r2SCAN meta-GGA run on MgBeSe2 (Cm) finished: strongest Raman line = 180 cm-1, strongest Raman line percent of area = 34, strongest Raman line efficiency = 86 ×10⁻⁹ per cm per sr, total Raman efficiency = 250 ×10⁻⁹ per cm per sr, mean electronic permittivity = 4.94
r2SCAN meta-GGA run on ordered Hf0.5Ti0.5O2 (P2/c, #13) finished: strongest Raman line = 188 cm-1, strongest Raman line percent of area = 18, strongest Raman line efficiency = 290 ×10⁻⁹ per cm per sr, total Raman efficiency = 1600 ×10⁻⁹ per cm per sr, mean electronic permittivity = 5.46
r2SCAN meta-GGA run on C3Cs2O9Sr2 (I2_13, #199) finished: strongest Raman line = 1084 cm-1, strongest Raman line percent of area = 26, strongest Raman line efficiency = 34 ×10⁻⁹ per cm per sr, total Raman efficiency = 130 ×10⁻⁹ per cm per sr, mean electronic permittivity = 2.64
r2SCAN meta-GGA run on Li9NS3 (Pm-3m, #221) finished: strongest Raman line = 592 cm-1, strongest Raman line percent of area = 52, strongest Raman line efficiency = 83 ×10⁻⁹ per cm per sr, total Raman efficiency = 160 ×10⁻⁹ per cm per sr, mean electronic permittivity = 4.10
r2SCAN+rVV10 and r2SCAN run on BiInSe3 (R3m, #160) finished: strongest Raman line = 80 cm-1, strongest Raman line percent of area = 43, strongest Raman line efficiency = 23000 ×10⁻⁹ per cm per sr, total Raman efficiency = 53000 ×10⁻⁹ per cm per sr, mean electronic permittivity = 12.02
r2SCAN meta-GGA run on Mo2NdO8Tl (P4/nnc, #126) finished: strongest Raman line = 924 cm-1, strongest Raman line percent of area = 30, strongest Raman line efficiency = 390 ×10⁻⁹ per cm per sr, total Raman efficiency = 1300 ×10⁻⁹ per cm per sr, mean electronic permittivity = 3.98
r2SCAN meta-GGA run on ordered GeTe0.5S0.5 (P2_1/m, #11) finished: strongest Raman line = 70 cm-1, strongest Raman line percent of area = 55, strongest Raman line efficiency = 930000 ×10⁻⁹ per cm per sr, total Raman efficiency = 1.7e+06 ×10⁻⁹ per cm per sr, mean electronic permittivity = 23.54
r2SCAN meta-GGA run on ordered Mg0.5Cd0.5S (P-4m2, #115) finished: strongest Raman line = 87 cm-1, strongest Raman line percent of area = 80, strongest Raman line efficiency = 230 ×10⁻⁹ per cm per sr, total Raman efficiency = 290 ×10⁻⁹ per cm per sr, mean electronic permittivity = 4.52
r2SCAN meta-GGA run on Bi2MgO6Sn (R3, #146) finished: strongest Raman line = 77 cm-1, strongest Raman line percent of area = 23, strongest Raman line efficiency = 580 ×10⁻⁹ per cm per sr, total Raman efficiency = 2500 ×10⁻⁹ per cm per sr, mean electronic permittivity = 5.12
r2SCAN+rVV10 and r2SCAN run on CdTe (P6_422, #181) finished: strongest Raman line = 152 cm-1, strongest Raman line percent of area = 45, strongest Raman line efficiency = 1200 ×10⁻⁹ per cm per sr, total Raman efficiency = 2600 ×10⁻⁹ per cm per sr, mean electronic permittivity = 9.92; vs experiment: CdTe (cubic, F-43m): electronic permittivity 7.2
r2SCAN meta-GGA run on Au2CuAl (Fm-3m) finished: strongest Raman line = 96 cm-1
r2SCAN meta-GGA run on Na6O9S2 (Fm-3m, #225) finished: strongest Raman line = 989 cm-1, strongest Raman line percent of area = 53, strongest Raman line efficiency = 48 ×10⁻⁹ per cm per sr, total Raman efficiency = 91 ×10⁻⁹ per cm per sr, mean electronic permittivity = 2.24
r2SCAN+rVV10 and r2SCAN run on CdInPS (R3m, #160) finished: strongest Raman line = 319 cm-1, strongest Raman line percent of area = 30, strongest Raman line efficiency = 330 ×10⁻⁹ per cm per sr, total Raman efficiency = 1100 ×10⁻⁹ per cm per sr, mean electronic permittivity = 7.39
r2SCAN meta-GGA run on Ca4PdO6 (R-3c) finished: strongest Raman line = 600 cm-1, strongest Raman line percent of area = 42, strongest Raman line efficiency = 1200 ×10⁻⁹ per cm per sr, total Raman efficiency = 3000 ×10⁻⁹ per cm per sr, mean electronic permittivity = 4.67